* rhombohedral ordered In0.6Ga0.4As0.2Sb0.8 [R3m], -1.5% uniaxial deformation along [0001]: SOGGA E_strain 1.741 meV per atom, uniaxial stress (tension positive) -1.174 GPa
* tetragonal ordered Sn0.2Si0.8 [I-4m2], +2% biaxial strain parallel to (001): PET-MAD-S 1.6 (machine-learned potential) E_strain 6.747 meV per atom, mean in-plane stress σ∥ (positive = tensile) 2.343 GPa
* orthorhombic Cd4PbSe5 [Imm2], uniaxial ε_[001] = -4.5%, ε⊥ = 0: PET-MAD-S 1.6+D3(BJ) (machine-learned potential) E_strain 8.930 meV per atom, uniaxial stress (tension positive) -2.100 GPa
* rhombohedral AlB4N3P2 [R3m], (0001)-plane biaxial strain: -3%, cell clamped out of plane: GFN1-xTB (tight binding) E_strain 26.38 meV per atom, mean in-plane stress σ∥ (positive = tensile) -15.84 GPa
* triclinic C10H6Te2 [P-1], -3.6% biaxial strain parallel to (001): r²SCAN+D3(BJ) E_strain 3.092 meV per atom, mean in-plane stress σ∥ (positive = tensile) -1.299 GPa
* monoclinic Zn2CdTe3 [Cc], +1.5% biaxial strain parallel to (001): DFT (LDA) E_strain 3.833 meV per atom, mean in-plane stress σ∥ (positive = tensile) 1.369 GPa
* tetragonal Ir2ScHf [P4_2/mmc], +3.6% uniaxial deformation along [100]: CHGNet 0.3.0 (machine-learned potential) E_strain 0.886 meV per atom, uniaxial stress (tension positive) 0.548 GPa
* rhombohedral Ta2Sr3O8 [R-3m], +2% uniaxial deformation along [1-100]: MACE-MPA-0 (machine-learned potential) (remark: doubtful: the cells may differ in a second way, such as a distortion that only some of them made, so their differences needn't come from the stated change) E_strain -3.206 meV per atom, uniaxial stress (tension positive) -0.157 GPa
* Na2BeGeSe3S [P1], -0.75% biaxial strain in the (001) plane: DFT (r2SCAN) E_strain 0.887 meV per atom, mean in-plane stress σ∥ (positive = tensile) -0.606 GPa
* GeSi11C2 [R3m], -0.8% uniaxial strain along [0001]: SevenNet-0 (machine-learned potential) E_strain 0.443 meV per atom, uniaxial stress (tension positive) -1.024 GPa
* cubic AlCuNiZr [F-43m], +0.75% biaxial strain parallel to (001): EAM (force field) E_strain -0.063 meV per atom, mean in-plane stress σ∥ (positive = tensile) -0.065 GPa
* 2H-carborundum, [1-100], [11-20] shear strain component = +3%: Tersoff (force field) E_strain 5.316 meV per atom, shear stress σs 5.483 GPa
* alpha-quartz silicon(IV) oxide, +1% biaxial strain parallel to (0001): PET-OMAD-S (machine-learned potential) E_strain 0.673 meV per atom, mean in-plane stress σ∥ (positive = tensile) 0.817 GPa
* Ge4Sn2S4TeSe [Cm], -0.5% biaxial strain in the (001) plane: PET-MAD-S 1.6 (machine-learned potential) (remark: doubtful: it relaxed to a cell whose proportions differ from the given one's by over 8%) E_strain 0.230 meV per atom, mean in-plane stress σ∥ (positive = tensile) -0.246 GPa
* trigonal ordered Ge0.125Si0.875 [P3m1], (10-10)-plane biaxial strain: -1.5%, cell clamped out of plane: DFT (LDA) E_strain 6.951 meV per atom, mean in-plane stress σ∥ (positive = tensile) -3.738 GPa